r2SCAN+rVV10 run on C14H13BrF4N2O (space group P-1, No. 2) finished: CBM effective mass = 8.40 m0